Simulation summary

C12H10Cd2N16 (P-1) was studied in r²SCAN+rVV10, where its 4d orbital population per Cd atom (occupied states) equals 10, its band center ε_4d − E_VBM of occupied Cd states equals -6.87 eV, its 2p orbital population per C atom (occupied states) equals 2.7, its band center ε_2p − E_VBM of occupied C states equals -5.57 eV, its 2p orbital population per N atom (occupied states) equals 3.3 and its band center ε_2p − E_VBM of occupied N states equals -4.42 eV. Au5LaSi2 (Immm) was studied in r2SCAN, where its 5d orbital population per La atom (occupied states) equals 2.1, its centroid of the occupied La 5d PDOS (E_F = 0) equals -2.95 eV, its 4f orbital population per La atom (occupied states) equals 0.2, its centroid of the occupied La 4f PDOS (E_F = 0) equals -2.20 eV, its 5d orbital population per Au atom (occupied states) equals 9.6 and its centroid of the occupied Au 5d PDOS (E_F = 0) equals -5.09 eV. Within r2SCAN, IrZnIn2 (P63/mmc) is found to have a 5p orbital population per In atom (occupied states) of 2.4 and a centroid of the occupied In 5p PDOS (E_F = 0) of -4.21 eV. Nb13AgO33 (C2) was studied in r2SCAN, where its 4d orbital population per Ag atom (occupied states) equals 9.9, its band center ε_4d − E_VBM of occupied Ag states equals -1.52 eV, its 4d orbital population per Nb atom (occupied states) equals 2.5, its band center ε_4d − E_VBM of occupied Nb states equals -4.13 eV, its 2p orbital population per O atom (occupied states) equals 4.8 and its band center ε_2p − E_VBM of occupied O states equals -2.87 eV.